Calculated properties

Pt₇Ag (Fm-3m, no. 225), neutral vacancy on the Pt sublattice (next to 2 Ag and 10 Pt), cell size N_atoms = 32; r²SCAN; average outward displacement of the defect's nearest neighbors: -0.053 Å; largest atomic shift in the host crystal: 0.121 Å
YPt₂(100) on top of silica(001) [I-42d]; r²SCAN+rVV10; minimum atom–atom distance between film and substrate: 2.19 Å; interface dipole barrier: -2.70 eV
gallium nitride channel with an a-Ti₀.₉Sr₀.₁O₁.₉ dielectric; dielectric-dependent PBE0 (remark: a learned potential made the glass); calculated band-gap energy of the gate insulator: 4.626 eV
PtSi (Pm-3m, no. 221), in the RuSi lattice; HSE (remark: without LO-TO splitting); highest-frequency Γ mode without LO–TO splitting: 235 cm-1
Cr2MnGaN (Pmm2); r²SCAN; bulk modulus: 111 GPa
Ti5O9 (P-1); r²SCAN+U; elastic constant C11: 286 GPa; elastic constant C12: 123 GPa; elastic constant C13: 141 GPa; elastic constant C22: 333 GPa; elastic constant C23: 116 GPa; elastic constant C33: 316 GPa
BaCaOSe (P6₃mc, no. 186); HSE; lowest optical phonon frequency at Γ (imaginary shown as negative): 48.71 cm-1
rhombohedral gallium oxide (0001) on top of CaMg₂As₂(0001); r²SCAN+rVV10; work of separation: 1.86 J/m^2; minimum atom–atom distance between film and substrate: 2.00 Å; interface dipole barrier: 0.25 eV
cubic gallium nitride (110) on zinc tin antimonide (110); r²SCAN+rVV10 with HSE06 band edges; band offset VBM(GaN) − VBM(ZnSnSb₂): -2.08 eV; band offset CBM(GaN) − CBM(ZnSnSb₂): 0.57 eV
high-pressure clinoenstatite (MgSiO₃), (110)-oriented surface, O-terminated, with Mg beneath, from the bulk band edges; HSE; surface ionization potential (IP): 8.58 eV
CsNiMnCl6 (C2); r²SCAN+U+rVV10; formation energy: -1.41 eV atom⁻¹
Mg₆RhBi₂ (P-62m, no. 189); r²SCAN; width of the hyperbolic region: 0.00 eV; average interband ε₂ between 800 and 2500 nm: 22